DFT results

A substitutionally disordered alloy of Lu0.875Bi0.125VO4 [I4_1/amd, no. 141] was studied in DFT (r2SCAN), where its volume per atom equals 13 Å³ per atom.